Calculated properties

Compound, Space group, Method, Result
CuPdRh2Sc4, "R-3m, No. 166", r²SCAN, energy above hull 14 meV/atom; cohesive energy 5.19 eV/atom; states at Fermi level 0.55 per eV per atom; unenhanced Sommerfeld coefficient 10.40 mJ/(mol K²); density 6.79 g/cm³
Pd3ScCa2, "P4/mmm, No. 123", r²SCAN, energy above hull 9 meV/atom; cohesive energy 4.17 eV/atom; states at Fermi level 0.52 per eV per atom; unenhanced Sommerfeld coefficient 7.32 mJ/(mol K²); density 6.06 g/cm³
Pd4MgSr2Si3, "P-4m2, No. 115", r²SCAN, energy above hull 33 meV/atom; cohesive energy 4.30 eV/atom; states at Fermi level 0.52 per eV per atom; unenhanced Sommerfeld coefficient 12.3 mJ/(mol K²); density 6.15 g/cm³
Ga2Ag4Ba3, "C2/m, No. 12", r²SCAN, energy above hull 72 meV/atom; cohesive energy 2.90 eV/atom; states at Fermi level 0.65 per eV per atom; unenhanced Sommerfeld coefficient 13.77 mJ/(mol K²); density 6.10 g/cm³
Bi2Ba6NSe, "P2_1/c, No. 14", r2SCAN+rVV10, energy above hull 102 meV/atom; cohesive energy 3.82 eV/atom; states at Fermi level 0.51 per eV per atom; unenhanced Sommerfeld coefficient 12.0 mJ/(mol K²); density 5.73 g/cm³; formation energy with spin-orbit coupling -1.222 eV/atom
InAg2PtSc4, "R-3m, No. 166", r²SCAN, energy above hull 8 meV/atom; cohesive energy 4.38 eV/atom; states at Fermi level 0.73 per eV per atom; unenhanced Sommerfeld coefficient 13.76 mJ/(mol K²); density 7.36 g/cm³; formation energy with spin-orbit coupling -0.637 eV/atom
AlNi2Ac3O9, "P-3m1, No. 164", r2SCAN+U, energy above hull 16 meV/atom; states at Fermi level 0.08 per eV per atom; unenhanced Sommerfeld coefficient 2.7 mJ/(mol K²); density 9.10 g/cm³; formation energy with spin-orbit coupling -2.861 eV/atom
Zn3Co2Hf3, "P-62m, No. 189", r²SCAN, energy above hull 55 meV/atom; cohesive energy 4.39 eV/atom; states at Fermi level 0.62 per eV per atom; unenhanced Sommerfeld coefficient 11.76 mJ/(mol K²); density 10.92 g/cm³; formation energy with spin-orbit coupling -0.277 eV/atom
Sr3PdPt8, R-3m, r²SCAN, energy above hull 37 meV/atom; cohesive energy 5.32 eV/atom; states at Fermi level 0.60 per eV per atom; unenhanced Sommerfeld coefficient 17.0 mJ/(mol K²); density 13.83 g/cm³; formation energy with spin-orbit coupling -0.717 eV/atom
Al6Ni6Ti, "Immm, No. 71", r²SCAN, energy above hull 95 meV/atom; cohesive energy 4.73 eV/atom; states at Fermi level 0.51 per eV per atom; unenhanced Sommerfeld coefficient 15.6 mJ/(mol K²); density 5.65 g/cm³
RuBaSi, "P4/nmm, No. 129", r²SCAN, energy above hull 0.0 meV/atom; cohesive energy 4.96 eV/atom; states at Fermi level 0.49 per eV per atom; unenhanced Sommerfeld coefficient 3.48 mJ/(mol K²); density 4.95 g/cm³
Ba2Pd6PtGe, C2/m, r²SCAN, energy above hull 48 meV/atom; cohesive energy 4.38 eV/atom; states at Fermi level 0.29 per eV per atom; unenhanced Sommerfeld coefficient 6.8 mJ/(mol K²); density 9.01 g/cm³; formation energy with spin-orbit coupling -0.547 eV/atom
ordered ScCu2Ga1.5Al0.5, "P-4m2, No. 115", r²SCAN, energy above hull 80 meV/atom; cohesive energy 3.95 eV/atom; states at Fermi level 0.48 per eV per atom; unenhanced Sommerfeld coefficient 5.65 mJ/(mol K²); density 6.15 g/cm³
ordered Hf3In0.25Al0.75, "P4/mmm, No. 123", r²SCAN, energy above hull 12 meV/atom; cohesive energy 5.82 eV/atom; states at Fermi level 0.76 per eV per atom; unenhanced Sommerfeld coefficient 7.20 mJ/(mol K²); density 11.85 g/cm³; formation energy with spin-orbit coupling -0.226 eV/atom
Pd4CoSc5, "P4/mmm, No. 123", r²SCAN, energy above hull 7 meV/atom; cohesive energy 4.92 eV/atom; states at Fermi level 0.53 per eV per atom; unenhanced Sommerfeld coefficient 12.4 mJ/(mol K²); density 6.76 g/cm³
Pd8LaCaB2, "P6/mmm, No. 191", r²SCAN, energy above hull 0.0 meV/atom; cohesive energy 4.92 eV/atom; states at Fermi level 0.22 per eV per atom; unenhanced Sommerfeld coefficient 6.1 mJ/(mol K²); density 8.99 g/cm³
Mg5RhCu, Cmcm, r²SCAN, energy above hull 128 meV/atom; cohesive energy 2.68 eV/atom; states at Fermi level 0.34 per eV per atom; unenhanced Sommerfeld coefficient 5.60 mJ/(mol K²); density 3.67 g/cm³
Ti2Si, "Pnma, No. 62", r²SCAN, energy above hull 55 meV/atom; cohesive energy 5.34 eV/atom; states at Fermi level 0.57 per eV per atom; unenhanced Sommerfeld coefficient 4.05 mJ/(mol K²); density 4.33 g/cm³
Pt3TaLa2Si4, "P-4m2, No. 115", r²SCAN, energy above hull 55 meV/atom; cohesive energy 6.20 eV/atom; states at Fermi level 0.36 per eV per atom; unenhanced Sommerfeld coefficient 8.4 mJ/(mol K²); density 10.24 g/cm³; formation energy with spin-orbit coupling -1.043 eV/atom
ScBeB4, Pbam, r²SCAN, energy above hull 0.0 meV/atom; cohesive energy 5.97 eV/atom; states at Fermi level 0.10 per eV per atom; unenhanced Sommerfeld coefficient 1.44 mJ/(mol K²); density 3.17 g/cm³
Ir2Ni, "C2/m, No. 12", r²SCAN, energy above hull 78 meV/atom; cohesive energy 6.24 eV/atom; states at Fermi level 1.23 per eV per atom; unenhanced Sommerfeld coefficient 8.70 mJ/(mol K²); density 18.6 g/cm³; formation energy with spin-orbit coupling 0.053 eV/atom
Hf4AuN2S, "P-6m2, No. 187", r²SCAN, energy above hull 106 meV/atom; cohesive energy 6.61 eV/atom; states at Fermi level 0.31 per eV per atom; unenhanced Sommerfeld coefficient 5.84 mJ/(mol K²); density 13.38 g/cm³; formation energy with spin-orbit coupling -1.439 eV/atom
RuTiSr2O6, "P4/mmm, No. 123", r²SCAN, energy above hull 15 meV/atom; cohesive energy 5.91 eV/atom; states at Fermi level 0.12 per eV per atom; unenhanced Sommerfeld coefficient 2.8 mJ/(mol K²); density 5.80 g/cm³
SnPd2Te, "P-6m2, No. 187", r²SCAN, energy above hull 6 meV/atom; cohesive energy 3.89 eV/atom; states at Fermi level 0.34 per eV per atom; unenhanced Sommerfeld coefficient 3.20 mJ/(mol K²); density 9.11 g/cm³; formation energy with spin-orbit coupling -0.446 eV/atom
AuAgPd2, "Imma, No. 74", r²SCAN, energy above hull 0.0 meV/atom; cohesive energy 3.73 eV/atom; states at Fermi level 0.48 per eV per atom; unenhanced Sommerfeld coefficient 4.56 mJ/(mol K²); density 13.38 g/cm³; formation energy with spin-orbit coupling -0.109 eV/atom
Pt3Rh, "Pmmm, No. 47", r²SCAN, energy above hull 2 meV/atom; cohesive energy 5.64 eV/atom; states at Fermi level 1.24 per eV per atom; unenhanced Sommerfeld coefficient 11.72 mJ/(mol K²); density 19.05 g/cm³; formation energy with spin-orbit coupling -0.022 eV/atom
RuMg2Ge, "P6_3/mmc, No. 194", r²SCAN, energy above hull 46 meV/atom; cohesive energy 3.66 eV/atom; states at Fermi level 0.53 per eV per atom; unenhanced Sommerfeld coefficient 5.00 mJ/(mol K²); density 5.29 g/cm³
PtPdSr2, "Fm-3m, No. 225", r²SCAN, energy above hull 72 meV/atom; cohesive energy 4.03 eV/atom; states at Fermi level 0.11 per eV per atom; unenhanced Sommerfeld coefficient 1.08 mJ/(mol K²); density 7.98 g/cm³; formation energy with spin-orbit coupling -0.644 eV/atom
AuPtFe2, "Pmmm, No. 47", r²SCAN, energy above hull 64 meV/atom; cohesive energy 4.73 eV/atom; states at Fermi level 0.49 per eV per atom; unenhanced Sommerfeld coefficient 4.64 mJ/(mol K²); density 14.46 g/cm³; formation energy with spin-orbit coupling -0.133 eV/atom
GaIn2F6, "C2/m, No. 12", r²SCAN, energy above hull 16 meV/atom; cohesive energy 3.96 eV/atom; states at Fermi level 0.05 per eV per atom; unenhanced Sommerfeld coefficient 1.17 mJ/(mol K²); density 5.30 g/cm³
MoV4Ti, "P2_1/m, No. 11", r²SCAN, energy above hull 14 meV/atom; cohesive energy 4.88 eV/atom; states at Fermi level 0.75 per eV per atom; unenhanced Sommerfeld coefficient 10.62 mJ/(mol K²); density 6.58 g/cm³
Sn2Co, "C2/m, No. 12", r²SCAN, energy above hull 144 meV/atom; cohesive energy 3.61 eV/atom; states at Fermi level 0.40 per eV per atom; unenhanced Sommerfeld coefficient 2.85 mJ/(mol K²); density 8.46 g/cm³; formation energy with spin-orbit coupling 0.147 eV/atom